Simulation summary

defect chalcopyrite zinc aluminum selenide, Va_Al center, 2b site (0, 0, 0.5), under growth conditions most favorable to the defect; r²SCAN with HSE06 band edges; formation energy with the Fermi level at midgap: 2.10 eV
Hg2GeSiAs4 (I-4), (102) surface; r²SCAN+rVV10; surface energy γ: 0.67 J/m^2
monoclinic HfO2 (P21/c), N on O's site next to interstitial Li; HSE06 (remark: some electrons of N_O–Li_i(-2) may be the host's own); metastable (-1/-2) charge transition level above the VBM: 5.61 eV; metastable (-1/-2) charge transition level below the CBM: 0.08 eV
AuIn4Sb5 (Imm2, orthorhombic); HSE12s; N(E) within ~0.2 eV of EF: 0.371 states/eV per atom
O6Se2Zr (P-3m1, trigonal); SCAN+rVV10; theoretical direct band gap: 4.477 eV
Cd2SeSn2Te3 (Cmmm, orthorhombic); PET-OMAD-S (machine-learned potential); formation energy from the elements: -0.32 eV per atom
FeLaRu (Imma, orthorhombic); r2SCAN; density of electronic states at εF: 0.64 per eV per atom
FLi4O4V (Cc, monoclinic); r2SCAN; formation energy from the elements: -2.64 eV per atom
rhombohedral lanthanum aluminate, Cr_Al center; r²SCAN with HSE06 band edges; (+3/+2) charge transition level above the VBM: 0.60 eV; (+3/+2) charge transition level below the CBM: 4.71 eV; (+2/+1) charge transition level above the VBM: 1.11 eV; (+2/+1) charge transition level below the CBM: 4.20 eV; (+1/0) charge transition level above the VBM: 1.82 eV; (+1/0) charge transition level below the CBM: 3.49 eV
amorphous 33.3Ta2O5–57.3SiO2–9.3TiO2 (mol%); r²SCAN+rVV10 (remark: a learned potential made the glass); mass per unit volume: 5.17 g/cm^3
Eu4Bi2O (I4/mmm); r²SCAN+rVV10; CIELAB lightness L*: 64; a*: -1; CIE b*: -5; chroma C*: 5
BGa2P3 (P3m1, trigonal), (0001)-plane biaxial strain: -2.25%, cell clamped out of plane; TPSSh; theoretical direct band gap: 1.789 eV
As2OSr4 (I4/mmm, tetragonal), O_i center, growth conditions giving the lowest defect formation energy; r²SCAN+rVV10 with HSE06 band edges (remark: further charges may be stable); formation energy with the Fermi level at midgap: 1.49 eV
MgSnTe2 (P3m1, trigonal); r²SCAN+rVV10; elastic stiffness constant C11: 59.4 GPa; elastic stiffness constant C12: 25.6 GPa; elastic stiffness constant C13: 25.1 GPa; elastic stiffness constant C33: 52.3 GPa; elastic stiffness constant C44: 11.0 GPa; elastic stiffness constant C14: 4.9 GPa
MoPd5Si4 (P4/mmm, tetragonal); MACE-MPA-0 (machine-learned potential) (remark: without LO-TO splitting); highest-frequency Γ mode without LO–TO splitting: 274 1/cm
CuHgTe2 (I-42d), (110) surface; r²SCAN+rVV10; work function Φ: 5.36 eV
CaSn2O5 (Cmcm), at 600 K; r2SCAN; grain-interior phonon thermal conductivity parallel to a at 100 nm grain size: 2.5 W m⁻¹ K⁻¹; phonon thermal conductivity in the b direction inside one 100 nm grain: 1.8 W m⁻¹ K⁻¹; c-axis κph within one 100 nm crystallite: 2.1 W m⁻¹ K⁻¹
magnesium tungstate (MgWO4) (C2/c, monoclinic); r²SCAN+rVV10; rms displacement of O along the a axis at 298 K: 0.082 angstrom; O rms displacement from equilibrium along b, ⟨u_b²⟩^(1/2), at 298 K: 0.091 angstrom; 298 K rms displacement ⟨u_c²⟩^(1/2) of oxygen atoms: 0.085 angstrom
ordered Hf0.5Zr0.5Ga (Amm2, orthorhombic); r2SCAN; occupation n_5d per Hf atom: 3.0; hafnium 5d band centre (filled states only, Fermi level at zero): -1.73 eV; occupation n_4d per Zr atom: 3.0; zirconium 4d band centre (filled states only, Fermi level at zero): -1.64 eV; occupation n_4s per Ga atom: 1.0; gallium 4s band centre (filled states only, Fermi level at zero): -6.76 eV
Au4InPd, slab model of the (100) surface, thickness t ≈ 9 Å (ordered-cell indices), Ni substitution at the outermost Au sites; PBEsol; work function Φ: 4.63 eV
NbVO5 (Pnma), holes; r²SCAN+SOC; S (600 K, doping 1e+18 cm⁻³): 751 uV/K; S (600 K, doping 1e+19 cm⁻³): 552 uV/K; S (600 K, doping 1e+20 cm⁻³): 354 uV/K; S (600 K, doping 1e+21 cm⁻³): 162 uV/K
Al2MgSe3Te (P1, triclinic); r²SCAN+rVV10; incompressibility: 38 GPa
Ag6F12I (R-3, rhombohedral); r2SCAN; formation energy from the elements: -1.29 eV per atom
CsRbLi4I6 (C2/m); HSE06; theoretical direct band gap: 4.624 eV; mh* (harmonic average over directions): 0.747 m_0
AgGaNi2 (P4/mmm, tetragonal), at the lattice parameters of PdNi2Ga; r2SCAN; N(E) within ~0.2 eV of EF: 0.348 states/eV per atom; ⟨vF⟩: 3.394 10⁵ m/s; max. atomic spin moment ms: 0.000 μ_B
C5OZr6 (C2/m, monoclinic); r2SCAN; phonon energy at which the cumulative resistivity at 77 K reaches 50% of its total: 22 meV
Ba2Sn (Fm-3m, cubic); HSE06; theoretical minimum direct band gap: 0.53 eV; theoretical fundamental gap including spin–orbit effects: 0.48 eV; theoretical lowest direct energy gap with spin–orbit effects: 0.48 eV
amorphous SiO2/HfO2 with a mixed-oxide dipole layer (75% Zr, 25% Nb); r2SCAN (remark: a learned potential made the glass); gate threshold voltage shift: -0.087 V; added stack thickness Δt: 2.82 angstrom; formation energy per cation from the crystalline oxide: 0.250 eV
Al2Hf2Zn (C2/m, monoclinic); r2SCAN; atomic volume: 17.9 Å3/atom
sodium orthogermanate (Na4GeO4) (P-1, triclinic); r2SCAN; electron Fröhlich coupling constant: 2.51; Eb (electron polaron): 137 meV; polaron mass for electrons: 0.70 m_0; mean longitudinal optical phonon energy: 53 meV
CeO5W (C2/c, monoclinic); r2SCAN; electric field gradient (EFG) Vzz at cerium nuclei: -15.3 ×10²¹ V/m²; EFG asymmetry parameter η at the Ce site: 0.70; electric field gradient (EFG) Vzz at tungsten nuclei: 28.3 ×10²¹ V/m²; EFG asymmetry parameter η at the W site: 0.54
RhRu5Ta4 (C2/m, monoclinic); r2SCAN; real part of the dielectric constant at a wavelength of 633 nm: 19; ε″(633 nm): 31